Formula, Symmetry, Case, Method, Result
cubic potassium hexabromoplatinate, "Fm-3m, #225", "(110) surface, top layer 2 Br, then K2PtBr2", r2SCAN+rVV10, out-of-plane displacement of outer bromine atoms (positive away from the slab centre) -0.07 Å
Sr5Ge2P6, Pbam, "(110) surface, ending in Sr over P, Sr and GeP", r2SCAN+rVV10, out-of-plane displacement of outer strontium atoms (positive away from the slab centre) -0.29 Å